Computed values

Ir3Si2 in P-3m1 was studied in PET-OMat-S (machine-learned potential), where its unit-cell volume equals 72.27 Å³, its number of atoms in the cell equals 5 and its volume per atom equals 14.45 Å³.
L12 titanium trialuminide was studied in EAM (force field), where its volume of the unit cell equals 67.87 Å³, its number of formula units Z equals 1 and its volume per atom equals 16.97 Å³.